Computed values

NbIrSe4 (Cm)
functional: r²SCAN and r²SCAN+rVV10
electronic contribution to the dielectric constant: 15.5
ionic part of the relative permittivity: 5.44
refractive index n: 3.93
double refraction: 1.619
sub-bandgap reflectance: 0.354
optical polarizability: 26.0 Å³ per formula unit

B5CuO10Tm (Ibam, no. 72)
functional: HSE06
electronic contribution to the dielectric constant: 2.97
refractive index n: 1.72
double refraction: 0.133
sub-bandgap reflectance: 0.071
optical polarizability: 15.6 Å³ per formula unit

Cl5PuRb2 (Pnma, no. 62)
functional: r²SCAN+rVV10 and PBEsol+U
electronic contribution to the dielectric constant: 3.12
refractive index n: 1.77
sub-bandgap reflectance: 0.077
optical polarizability: 22.9 Å³ per formula unit

Tl2TiGe3O9 (P63/m)
functional: r2SCAN
electronic contribution to the dielectric constant: 4.24
ionic part of the relative permittivity: 24.1
refractive index n: 2.06
double refraction: 0.028
sub-bandgap reflectance: 0.120
optical polarizability: 27.2 Å³ per formula unit

La3O12Sc5 (Ia-3d, no. 230)
functional: r2SCAN
electronic contribution to the dielectric constant: 4.10
ionic part of the relative permittivity: 13.2
refractive index n: 2.03
double refraction: 0.000
sub-bandgap reflectance: 0.115
optical polarizability: 34.6 Å³ per formula unit

P7Sr (P21/c, no. 14)
functional: HSE06
electronic contribution to the dielectric constant: 8.54
refractive index n: 2.92
double refraction: 0.526
sub-bandgap reflectance: 0.240
optical polarizability: 30.1 Å³ per formula unit

Bi2BrO4Tb (P4/mmm, no. 123)
functional: HSE06
electronic contribution to the dielectric constant: 5.14
refractive index n: 2.27
double refraction: 0.161
sub-bandgap reflectance: 0.150
optical polarizability: 19.4 Å³ per formula unit

tetragonal CoLa2O4 (I4/mmm, no. 139)
functional: r²SCAN+U and HSE06
electronic contribution to the dielectric constant: 4.69
ionic part of the relative permittivity: 48.3
refractive index n: 2.17
double refraction: 0.079
sub-bandgap reflectance: 0.136
optical polarizability: 12.6 Å³ per formula unit

PdTeO3 (P21/m)
functional: r²SCAN and r²SCAN+rVV10
electronic contribution to the dielectric constant: 5.87
ionic part of the relative permittivity: 3.68
refractive index n: 2.42
double refraction: 0.167
sub-bandgap reflectance: 0.173
optical polarizability: 11.2 Å³ per formula unit

CdP2Si (I-42d, no. 122)
functional: HSE06
electronic contribution to the dielectric constant: 8.99
refractive index n: 3.00
double refraction: 0.048
sub-bandgap reflectance: 0.250
optical polarizability: 14.7 Å³ per formula unit
experiment: refractive index = 3.379 (at 632.8 nm, along c, 300 K), size of the birefringence = 0.05 (chalcopyrite, at 1000 nm)

AuGd3O6 (P-1, no. 2)
functional: r²SCAN and HSE06
electronic contribution to the dielectric constant: 4.45
ionic part of the relative permittivity: 11.9
refractive index n: 2.11
double refraction: 0.277
sub-bandgap reflectance: 0.127
optical polarizability: 18.0 Å³ per formula unit

reidite (ZrSiO4) (I41/a)
functional: HSE06
electronic contribution to the dielectric constant: 4.02
refractive index n: 2.01
double refraction: 0.010
sub-bandgap reflectance: 0.112
optical polarizability: 7.08 Å³ per formula unit
experiment: ZrSiO4 (phase not stated): electronic permittivity = 3.8 (refractive index squared); ZrSiO4 (zircon, I41/amd): refractive index = 1.925 (at 589 nm), size of the birefringence = 0.059 (at 589 nm)